PtRhMo$_{2}$ in P4mm
functional: DFT (PBEsol)
direction-averaged resistivity scaling figure of merit (ρ$_{0λ}$): 9.059 10⁻¹⁶ Ω m²
product of resistivity and electron mean free path in the ab plane: 7.301 10⁻¹⁶ Ω m²
ρ$_{0λ}$ along c: 17.47 10⁻¹⁶ Ω m²
Poisson's ratio (Voigt–Reuss–Hill average): 0.338
v$_{L}$ (polycrystal): 5.528 km/s
v$_{t}$ (polycrystal): 2.737 km/s

ReSeS (rhenium selenide sulfide) in F-43m
functional: TASK
calculated direct–fundamental bandgap difference (TASK): 0.48 eV

Al$_{9}$Ga$_{27}$N$_{36}$ containing the Zn–O defect complex
functional: VASP (PBE+U)
level position in the gap, E$_{t}$ − E$_{VBM}$: 0.07915 eV
log10(h⁺ capture coeff.): -6.94 cm³/s
temperature position of the DLTS peak: 43.9 K
radiative electron capture rate constant: 7.90 10⁻¹³ cm³/s

PdLiH$_{2}$ in I4$_{1}$/amd
functional: r2SCAN meta-GGA
net magnetization: 0.00 μ_B/atom

CoMnS2 in P-4m2
functional: r2SCAN+rVV10
density: 3.82 g/cm³
decomposition energy (negative if stable): 24 meV per atom
cohesive energy E$_{c}$: 4.43 eV per atom
density of states at the Fermi level: 0.04 per eV per atom

CdKAs in P4/nmm
functional: DFT-LDA
calculated E$_{g}$^dir: 0.180 eV

W$_{2}$RhTa in P4/mmm
functional: RPBE
density of states within about 0.2 eV of the Fermi energy: 1.030 states/eV per atom
average electron speed at the Fermi level: 3.856 10⁵ m/s

MoRu5 in P-6m2
functional: DFT-LDA
density of states within about 0.2 eV of the Fermi energy: 0.907 states/eV per atom